Computed values

La6Co5GeC5 (space group Pmmm)
functional: DFT (r2SCAN)
unit cell volume: 317.6 Å³
number of atoms in the cell: 17
volume per atom: 18.68 Å³